{"formula": "BaMnH9", "sg": "P63/mmc", "xc": "r²SCAN shifted to the HSE06 gap", "refractive index at 589 nm (across c)": 1.99, "refractive index at 589 nm (along c)": 2.05}
{"formula": "SrAu2Sn2", "sg": "P4/nmm", "xc": "r2SCAN meta-GGA", "percent change of axes for 1 percent of volume (a)": 0.47, "percent change of axes for 1 percent of volume (c)": 0.07}
{"formula": "AlOCl on In2Se3-oct", "xc": "r²SCAN+rVV10", "binding energy [meV/Å²]": 10.6, "spacing [Å]": 3.48, "interface dipole [eV]": -0.0840}
{"formula": "Na2LaBiTeS3", "sg": "Pm", "xc": "r2SCAN meta-GGA", "remark": "doubtful", "electron effective mass [m_e]": 0.33}
{"formula": "Ti4W2Ge5", "sg": "Ibam", "xc": "r2SCAN meta-GGA", "electrons per atom (filled shells, Ge 4p)": 3.0, "band centre from the Fermi level (filled shells, Ge 4p) [eV]": -3.91}
{"formula": "TiCrIrAl", "sg": "F-43m", "xc": "r²SCAN + spin-orbit coupling", "orbital moments (spins along [1 −1 1], Ti) [μB]": -0.008, "orbital moments (spins along [1 −1 1], Ir) [μB]": 0.011}
{"formula": "Ba6SrZr(BO3)6", "sg": "R-3", "xc": "r2SCAN meta-GGA", "electron Frohlich coupling": 8.40, "mean longitudinal polar phonon [meV]": 50}
{"formula": "Ge3As2O9", "sg": "P63/m", "xc": "HSE06 hybrid DFT", "computed band gap [eV]": 5.07}